r2SCAN+U predicts that AgMnV₂O₇ (C2, No. 5) has a hole effective mass at 15° from [101] of 2.2 mₑ, a m_h* along b of 2.6 mₑ and a hole effective mass at 9° from [10−1] of 4.3 mₑ.